two-layer pseudowollastonite (CaSiO3) (C2/c), C on O's site, site 8f at 0.11 0.31 0.75 by r2SCAN with HSE06 band edges (remark: further charges may be stable) -> trap depth E<sub>c</sub> − E<sub>t</sub> (3+/4+) 6.03 eV, trap level E<sub>t</sub> − E<sub>v</sub> (2+/3+) 0.84 eV, trap depth E<sub>c</sub> − E<sub>t</sub> (2+/3+) 5.70 eV, trap level E<sub>t</sub> − E<sub>v</sub> (1+/2+) 1.66 eV, trap depth E<sub>c</sub> − E<sub>t</sub> (1+/2+) 4.88 eV
antiperovskite Ca<sub>3</sub>BiN (Pm-3m), C incorporated on the N sublattice (CN) by r2SCAN with HSE06 band edges -> trap depth E<sub>c</sub> − E<sub>t</sub> (0/1+) 1.03 eV, trap level E<sub>t</sub> − E<sub>v</sub> (1-/0) 0.56 eV, trap depth E<sub>c</sub> − E<sub>t</sub> (1-/0) 0.49 eV